Task: estimate the r2SCAN+rVV10 result for In(101)/CuAu3(100), lattice match 2.
Answer: ideal work of separation 2.23 J m-2, shortest interatomic distance across the interface 2.70 Å and work function of In minus that of CuAu3 -0.960 eV

Q: What does DFT (r2SCAN) give for PdPtZnIn (space group F-43m)?
A: The shortest Pd–Zn distance is 2.74 Å, the shortest Pt–In distance is 2.74 Å and the shortest Pt–Zn distance is 2.74 Å.

Task: estimate the DFT (r2SCAN) result for Sr2(AsO4)Br (space group Pbcm).
Answer: principal EFG component V_zz at the As site 3.74 ×10²¹ V/m², arsenic electric field gradient (EFG) asymmetry parameter 0.18, unsigned quadrupole coupling constant (QCC) of As 28.1 MHz, highest zero-field quadrupole resonance frequency of the As nuclei 14.1 MHz, principal EFG component V_zz at the Br site 4.50 ×10²¹ V/m² and bromine electric field gradient (EFG) asymmetry parameter 0.63

Q: What does DFT (r2SCAN) give for CsHSO4 (space group #14)?
A: The hole effective mass m_h* at 8° from [001] is 24 m_e.

Q: What does hybrid DFT (HSE06) give for RaSiAs2 (space group #122)?
A: The calculated E_g^dir is 1.19 eV, the calculated E_g (with SOC) is 1.17 eV and the calculated minimum direct band gap with spin-orbit coupling is 1.17 eV.

Q: What does rev-vdW-DF2 give for CsGeSe3 (space group #2) (on the lattice of CsSnSe3)?
A: The calculated E_gap is 1.00 eV.

Q: What does BLYP give for hafnium lead oxide (HfPbO4) (space group #113)?
A: The volume per atom is 14.2 Å3/atom.

Task: estimate the DFT (r2SCAN) result for Al2In3NAs3Sb (space group Cm).
Answer: volume per atom 24.0 Å3/atom

Task: estimate the DFT (r2SCAN) result for Cd2Si3Se4S4 (space group #81).
Answer: formation energy from the elements -0.66 eV per atom

Q: What does DFT (r2SCAN) give for P4Se2S8 (space group #141)?
A: The total magnetic moment per atom is 0.00 μ_B/atom.

Task: estimate the DFT (r2SCAN) result for silver indium tungsten oxide (AgInW2O8) (space group #13).
Answer: principal EFG component V_zz at the Ag site -3.78 ×10²¹ V/m², silver electric field gradient (EFG) asymmetry parameter 0.05, principal EFG component V_zz at the In site 5.19 ×10²¹ V/m², indium electric field gradient (EFG) asymmetry parameter 0.96, unsigned quadrupole coupling constant (QCC) of In 96.9 MHz and highest zero-field quadrupole resonance frequency of the In nuclei 14.9 MHz

Task: estimate the DFT (PBEsol) result for lithium mercury nitride (LiHgN) (space group #160).
Answer: density of electronic states g(E) within roughly 0.2 eV on either side of the Fermi level 0.254 states/eV per atom

Q: What does r2SCAN+rVV10 with HSE06 band edges give for the point defect F_{Se} in Ge2SeS (space group #26)?
A: The (+1/-1) charge transition level above the VBM is 0.99 eV and the (+1/-1) charge transition level below the CBM is 0.57 eV.

Task: estimate the DFT (r2SCAN) result for the Y-Au-Ga compound Y2AuGa3 (space group #69).
Answer: DOS at E_F 0.44 per eV per atom

Q: What does r2SCAN+rVV10 with HSE06 band edges give for the hexagonal MoS2(0001)/Zn2V2O7(110) heterointerface?
A: The valence band offset E_v(MoS2) − E_v(Zn2V2O7) is 2.47 eV and the conduction band offset E_c(MoS2) − E_c(Zn2V2O7) is 0.463 eV.

Task: estimate the DFT (r2SCAN) result for the Cu-Au compound Cu3Au5 (space group #123).
Answer: DOS at E_F 0.28 per eV per atom